Simulation summary

[r²SCAN] TiFeGe (Pnma): main component Vzz of the EFG tensor at Ti = -0.82 ×10²¹ V/m², titanium electric field gradient (EFG) asymmetry parameter = 0.62, abs(CQ) for Ti = 4.89 MHz, Ti NQR frequency ν_NQR (highest line) = 1.01 MHz, main component Vzz of the EFG tensor at Fe = -2.14 ×10²¹ V/m², iron electric field gradient (EFG) asymmetry parameter = 0.39
[r²SCAN] Ti2Pt2GaBi (I-42d, #122): main component Vzz of the EFG tensor at Ti = 2.19 ×10²¹ V/m², titanium electric field gradient (EFG) asymmetry parameter = 0.99, abs(CQ) for Ti = 13.1 MHz, Ti NQR frequency ν_NQR (highest line) = 2.51 MHz, main component Vzz of the EFG tensor at Ga = -1.06 ×10²¹ V/m², gallium electric field gradient (EFG) asymmetry parameter = 0.00
[r²SCAN] Ca2AuZn3Al4 (P-4m2, #115): main component Vzz of the EFG tensor at Ca = 0.86 ×10²¹ V/m², calcium electric field gradient (EFG) asymmetry parameter = 0.08, abs(CQ) for Ca = 0.850 MHz, Ca NQR frequency ν_NQR (highest line) = 0.182 MHz
[r²SCAN] Na3H2At (I4/mmm, #139): main component Vzz of the EFG tensor at H = -0.02 ×10²¹ V/m², hydrogen electric field gradient (EFG) asymmetry parameter = 0.06, abs(CQ) for H = 0.0014 MHz, H NQR frequency ν_NQR (highest line) = 0.001 MHz, main component Vzz of the EFG tensor at At = -7.70 ×10²¹ V/m², astatine electric field gradient (EFG) asymmetry parameter = 0.01
[r²SCAN+rVV10] C17H12BrFN2O2 (P-1, #2): main component Vzz of the EFG tensor at Br = 73.1 ×10²¹ V/m², bromine electric field gradient (EFG) asymmetry parameter = 0.08, abs(CQ) for Br = 546 MHz, Br NQR frequency ν_NQR (highest line) = 273 MHz, main component Vzz of the EFG tensor at F = 27.2 ×10²¹ V/m², fluorine electric field gradient (EFG) asymmetry parameter = 0.21
[r²SCAN] VSi2 (I4/mmm, #139): main component Vzz of the EFG tensor at V = -1.84 ×10²¹ V/m², vanadium electric field gradient (EFG) asymmetry parameter = 0.00, abs(CQ) for V = 2.32 MHz, V NQR frequency ν_NQR (highest line) = 0.497 MHz, main component Vzz of the EFG tensor at Si = -0.86 ×10²¹ V/m², silicon electric field gradient (EFG) asymmetry parameter = 0.00
[r²SCAN+rVV10] Sr3NbAs3O (Pnma, #62): main component Vzz of the EFG tensor at Nb = -5.01 ×10²¹ V/m², niobium electric field gradient (EFG) asymmetry parameter = 0.38, abs(CQ) for Nb = 38.8 MHz, Nb NQR frequency ν_NQR (highest line) = 6.39 MHz, main component Vzz of the EFG tensor at O = -0.41 ×10²¹ V/m², oxygen electric field gradient (EFG) asymmetry parameter = 0.65
[r²SCAN] YCu11Si (C2/m, #12): main component Vzz of the EFG tensor at Y = -1.01 ×10²¹ V/m², yttrium electric field gradient (EFG) asymmetry parameter = 0.72, main component Vzz of the EFG tensor at Si = 1.89 ×10²¹ V/m², silicon electric field gradient (EFG) asymmetry parameter = 0.50